Computed values

Calculations on FeSnTi in Pnma with r2SCAN yield a bulk elastic modulus of 103 GPa. Calculations on BaFeLaMoO6 in Amm2 with r²SCAN+U yield a magnetization M of 0.00 μB per atom. Calculations on Ti2VPdN in P4/mmm with r2SCAN yield an electric field gradient Vzz at Ti of -7.43 ×10²¹ V/m², an EFG asymmetry parameter η at the Ti site of 0.11, a Ti NQCC (absolute value) of 44.3 MHz, a highest-frequency Ti NQR line of 9.49 MHz, an electric field gradient Vzz at V of -8.58 ×10²¹ V/m² and an EFG asymmetry parameter η at the V site of 0.00. With PBEsol, we obtain for GaLu2N5Y2 in R-3m a minimum optical phonon frequency ω_min at the Γ point (imaginary modes negative) of 59.95 cm⁻¹. With LDA, we obtain for Ba2BrSb in P4/mmm (cell parameters taken from Sr2SbBr) a DOS within ~0.2 eV of EF of 0.160 states/eV per atom and a mean magnitude of the group velocity on the Fermi surface of 3.578 10⁵ m/s. Calculations on AgHgLiSe4Si in I-4 with Hartree-Fock+SOC yield a minimum optical phonon frequency ω_min at the Γ point (imaginary modes negative) of 38.52 cm⁻¹. With HSE06, we obtain for F2Hg2O2Se in P2/c a calculated energy gap of 4.33 eV. Calculations on Ba2Nb2O7 in Cmc21 with r2SCAN yield a shear modulus μ of 46.8 GPa, a Young's modulus E of 115 GPa, a ν of 0.23, a mass per unit volume of 5.76 g/cm^3, an inverse volume compressibility of 54.0 GPa and an AU of 2.7. With HISS, we obtain for GeRhSc in P-62m a calculated energy gap of 0.00 eV. Calculations on IrRhV in Cmcm with r2SCAN yield an imaginary part of the interband dielectric function at 3 eV of 29 and an imaginary part of the interband dielectric function at 5 eV of 7.7. Calculations on ZrRh4Zn2Al in P4/mmm with r2SCAN yield a plasma frequency of 4.0 eV, an rms Fermi velocity √⟨v_F²⟩ of 0.59 ×10⁶ m/s, a total density of states at EF (spin up + spin down) of 0.25 per eV per atom, a total e–ph coupling constant of 0.12, an electron-phonon coupling parameter for transport of 0.13 and a λtr-weighted median phonon energy of 17 meV. Calculations on Mg3NiGa3Ge2 in P-62m with r2SCAN yield an electric field gradient Vzz at Ge of -4.61 ×10²¹ V/m², an EFG asymmetry parameter η at the Ge site of 0.00, a Ge NQCC (absolute value) of 21.8 MHz and a highest-frequency Ge NQR line of 3.64 MHz. With HSE06, we obtain for BiCu2O4 in Fddd a calculated energy gap for one spin direction of 2.29 eV. Calculations on Ag4HfTe4 in I-42m with r²SCAN+rVV10 and r²SCAN yield a maximum thickness-shear electromechanical coupling coefficient k² of 2.8 %, a maximum clamped-film piezoelectric constant e31,f of 0.21 C/m2 and a highest figure of merit for piezoelectric energy harvesting of 0.55 GPa. Calculations on Ba4P2IBr in P2/m with PBEsol yield a minimum optical phonon frequency ω_min at the Γ point (imaginary modes negative) of 47.22 cm⁻¹. Calculations on Ag2BiGaS4 in I-4 with PBEsol (remark: doubtful) yield an average electron effective mass of 0.51 m₀.